First-principles data

| compound | space group | functional | result |
|---|---|---|---|
| Bi2BaO6 | P-31m, No. 162 | WC | cell volume V 160.8 Å³; number of formula units Z 1; volume per atom 17.86 Å³ |
| InYOSe2 | P4/nmm, No. 129 | MACE-MPA-0 (machine-learned potential) | unit cell volume 219.9 Å³; number of formula units Z 2; volume per atom 21.99 Å³ |